{"formula": "Ga3AsSbP", "sg": "Cm, No. 8", "xc": "r²SCAN", "unit cell volume [Å³]": 569.3, "number of atoms in the cell": 24}
{"formula": "SiSb4Te7", "sg": "P-3m1, No. 164", "xc": "vdW-DF3-opt2", "unit cell volume [Å³]": 374.0, "number of atoms in the cell": 12}
{"formula": "β-brass (CuZn)", "sg": "Pm-3m, No. 221", "xc": "PET-OMAD-S (machine-learned potential)", "unit cell volume (2 atoms) [Å³]": 24.62}
{"formula": "CaLi2In", "sg": "Fm-3m", "xc": "PBEsol", "unit cell volume (16 atoms) [Å³]": 342.3}